formula; symmetry; method; E_above_hull [meV/atom]; cohesive energy per atom [eV atom⁻¹]; DOS(EF) [per eV per atom]; band-structure Sommerfeld coefficient γ_band [mJ/(mol K²)]; calculated density [g/cc]; ΔEf with SOC [eV atom⁻¹]
Ac2UPuN4; P2/m; r²SCAN; 7; 5.81; 0.45; 8.40; 11.81; -1.461